First-principles data

Task: estimate the PET-OMAD-S+D3(BJ) (machine-learned potential) result for Sr6AlGa3As8 (P1).
Answer: volume of the conventional unit cell 453.1 Å³, number of formula units Z 1 and volume per atom 25.17 Å³

Task: estimate the r²SCAN result for NaNd3GeS7 (P63).
Answer: volume of the conventional unit cell 535.2 Å³ and number of formula units Z 2

Q: What does GGA-PBE give for Ba2SnTiO6 (P4/mmm)?
A: The volume of the conventional unit cell (10 atoms) is 141.0 Å³.

Task: estimate the MACE-MPA-0 (machine-learned potential) result for Sr2LaFeRu2O9 (P-3m1).
Answer: volume of the conventional unit cell 189.0 Å³ and number of atoms in the cell 15

Q: What does r²SCAN give for AgAlV2 (Pmma)?
A: The volume of the conventional unit cell is 1205 Å³ and the number of formula units Z is 20.

Task: estimate the GGA-PBEsol result for Nb2O6V (C2/m).
Answer: volume of the conventional unit cell (18 atoms) 217.0 Å³ and volume per atom 12.06 Å³

Task: estimate the r²SCAN result for Hf2MoNbN4 (P-6m2).
Answer: volume of the conventional unit cell (Z = 1) 87.22 Å³

Task: estimate the GFN1-xTB (tight binding) result for Ga3AlP4 (P3m1).
Answer: volume of the conventional unit cell 177.8 Å³ and number of formula units Z 1

Q: What does r²SCAN give for NbCrN2 (P3m1)?
A: The volume of the conventional unit cell is 47.74 Å³ and the number of atoms in the cell is 4.

Q: What does GGA-PBEsol give for Sc2NbVAl4Sb4 (C222)?
A: The volume of the conventional unit cell (Z = 2) is 455.1 Å³ and the volume per atom is 18.96 Å³.

Q: What does r²SCAN+U give for Cr2LiO8Sc (I-4m2)?
A: The volume of the conventional unit cell is 276.0 Å³, the number of formula units Z is 2 and the volume per atom is 11.50 Å³.

Q: What does SevenNet-l3i5 (machine-learned potential) give for Cr5VW2 (C2)?
A: The volume of the conventional unit cell is 206.5 Å³ and the number of formula units Z is 2.

Task: estimate the rVV10 result for AlCu (Cmme).
Answer: volume of the conventional unit cell (Z = 8) 220.1 Å³

Task: estimate the GGA-PBEsol result for CsH6IrSr (F-43m).
Answer: volume of the conventional unit cell (Z = 4) 529.9 Å³

Q: What does GGA-PBEsol give for Ge2LaY (Pmn21)?
A: The volume of the conventional unit cell (Z = 2) is 191.7 Å³ and the volume per atom is 23.96 Å³.

Task: estimate the r²SCAN result for ScGe (Cmcm).
Answer: volume of the conventional unit cell 152.4 Å³, number of formula units Z 4 and volume per atom 19.05 Å³

Q: What does GGA-PBEsol give for Co2OS (P3m1)?
A: The volume of the conventional unit cell is 48.25 Å³ and the number of atoms in the cell is 4.

Q: What does GGA-PBE give for Hf2RuPdSb2 (I-42d)?
A: The volume of the conventional unit cell is 509.0 Å³ and the number of atoms in the cell is 24.

Task: estimate the r²SCAN result for PbScZr (P4/nmm).
Answer: volume of the conventional unit cell (Z = 2) 146.2 Å³ and volume per atom 24.36 Å³

Q: What does GGA-PBEsol give for Nb2Si (P-3m1)?
A: The volume of the conventional unit cell is 51.63 Å³, the number of atoms in the cell is 3 and the volume per atom is 17.21 Å³.

Task: estimate the GGA-PBEsol result for HgPb3Te4 (P-43m).
Answer: volume of the conventional unit cell (Z = 1) 346.7 Å³

Task: estimate the r²SCAN+rVV10 result for ClCuPSm (R-3m).
Answer: volume of the conventional unit cell (hexagonal axes, 24 atoms) 508.3 Å³

Task: estimate the GGA-PBEsol result for CmCdO2 (P4/mmm).
Answer: volume of the conventional unit cell 58.78 Å³ and number of atoms in the cell 4

Q: What does r²SCAN give for FeGe3Nb4 (I4/mcm)?
A: The volume of the conventional unit cell is 507.8 Å³ and the number of atoms in the cell is 32.

Task: estimate the r²SCAN result for C16 Zr2Ni (I4/mcm).
Answer: volume of the conventional unit cell 219.5 Å³ and number of formula units Z 4

Q: What does HSE06+D3 give for Ga4Sb2SiTe (I-42m)?
A: The volume of the conventional unit cell (16 atoms) is 420.2 Å³.

Task: estimate the MACE-MPA-0 (machine-learned potential) result for Al2GeS (I-42d).
Answer: volume of the conventional unit cell (Z = 4) 357.1 Å³ and volume per atom 22.32 Å³

Q: What does GGA-PBE give for AuSbSn2 (P-3m1)?
A: The volume of the conventional unit cell is 109.1 Å³, the number of formula units Z is 1 and the volume per atom is 27.27 Å³.

Q: What does r²SCAN+U give for alpha1-chromium(II) diphosphate?
A: The volume of the conventional unit cell is 1573 Å³ and the number of formula units Z is 12.

Q: What does r²SCAN give for C4La3Ni (C2/m)?
A: The volume of the conventional unit cell (16 atoms) is 276.5 Å³.

Task: estimate the GGA-PBE result for Ga9Nd3Ni2 (Immm).
Answer: volume of the conventional unit cell 525.6 Å³ and number of atoms in the cell 28

Q: What does PET-OMat-S (machine-learned potential) give for Al10CoTa (R-3)?
A: The volume of the conventional unit cell (hexagonal axes, Z = 3) is 557.7 Å³ and the volume per atom is 15.49 Å³.